Calculated properties

- PdCu7Zn4 [P-1]: DFT (r2SCAN) formation energy from the elements -0.12 eV/atom
- Sr2SbCl [#166]: DFT (r2SCAN) incompressibility 25 GPa
- Be2H4BNO3F2 [#146], Si on the B site, substitution level 1/4: r2SCAN-L (remark: doubtful: it includes the strain energy of another functional's geometry) substitution energy E_sub 2.06 eV
- VMgBaF6 [#149]: r2SCAN+U (remark: the magnetic order is undecided) total magnetic moment per atom 0.33 Bohr magnetons per atom
- CuBiS2 [#62], Cu vacancy defect: hybrid DFT (HSE06) acceptor ionization energy (−/0) 0.06 eV, (−/0) charge transition level below the CBM 1.24 eV
- Cd0.938Pd0.062Se [#186], random mixed crystal: r2SCAN+rVV10 volume per atom 27.8 Å³ per atom
- Ra2TeSe2 [#139]: r2SCAN+rVV10 m_e* 0.56 mₑ
- C3H2AgN3O3 [#14]: r2SCAN+rVV10 effective mass of electrons along the crystallographic b axis 2.0 mₑ, effective mass of electrons at an angle of 19° to the crystallographic a axis 2.9 mₑ, electron effective mass at 19° from c* 5.5 mₑ